{"formula": "Ti2LiS4", "sg": "C2/m, #12", "xc": "r²SCAN+rVV10, from the Fermi surface", "mean plasma frequency [eV]": 3.01}